Calculated properties

[r2SCAN] hexagonal Hf₃Al₃C₅ (hafnium aluminum carbide) (P6₃/mmc), (10-10) slab, terminated by Al₂C (out of Hf₂Al₂C₃), with AlC₂ (out of Hf₂Al₂C₄), 2 Hf (out of Hf₂Al₂C₃), Al₂C₃ (out of Hf₂Al₂C₃), Hf₂AlC₂ (out of Hf₂Al₂C₄), Hf₂C₂ (out of Hf₂Al₂C₃) and Hf₂Al₂C₃ beneath: vacuum work function = 3.1 eV
[LDA] tetragonal TiAl (titanium aluminide) (I4₁/amd), (001) slab, 13.1 Å thick layer: vacuum work function = 4.3 eV
[r2SCAN] (01-12) rhombohedral Ca-Mn-Ir compound Ca₂MnIr₃ surface (R-3m), MnIr-terminated, with Ca beneath: vacuum work function = 4.0 eV
[SOGGA] Ir2Co (C2/m), (100) surface, 14.0 Å film: vacuum work function = 5.2 eV
[PBEsol] (100) orthorhombic Sr-Au-Ga-Sn compound SrAuGa₂Sn surface (Imm2), 8.7 Å thick layer: vacuum work function = 3.9 eV
[r2SCAN] (0001) CaCu5-type lanthanum pentanickel surface, LaNi₂-terminated, with 3 Ni beneath: vacuum work function = 3.5 eV; vs experiment: LaNi5 (phase not stated): work function 3.47 eV (1200 to 1450 K, thermionic, at maximum emission current, thermionic emission)
[r2SCAN] (100) half-Heusler MnAuSn surface: vacuum work function = 4.4 eV
[r2SCAN+rVV10] La6PS5 (C2/m), (131) surface, ending in La6PS5 over La6PS5: vacuum work function = 2.2 eV